First-principles data

We ran r2SCAN+rVV10 on Au (111) deposited on Na₂O (111) and found that its interfacial separation is 2.81 angstrom.

We ran r2SCAN+rVV10 on Ir (001) deposited on tetragonal zirconia-structured HfO₂ (101) and found that its interfacial separation is 1.38 angstrom.

We ran r2SCAN+rVV10 on Ir (001) deposited on Hf-terminated SrHfO₃ (010) and found that its interfacial separation is 2.06 angstrom.

We ran r2SCAN+rVV10 on Au (111) deposited on corundum-structured Al₂O₃ (11−20) and found that its interfacial separation is 2.29 angstrom.

When Ag (001) deposited on rutile-structured TiO₂ (100) is calculated with r2SCAN+rVV10, the interfacial separation is 2.21 angstrom.

We ran r2SCAN+rVV10 on Fe(110) on YVO4(100) (zircon structure) and found that its interfacial separation is 1.36 angstrom.

When AgMg (110) deposited on YOF (0001) is calculated with r2SCAN+rVV10, the interfacial separation is 2.12 angstrom.

When Cu(111) on TiO2(110) (rutile structure) is calculated with r2SCAN+rVV10, the interfacial separation is 1.80 angstrom.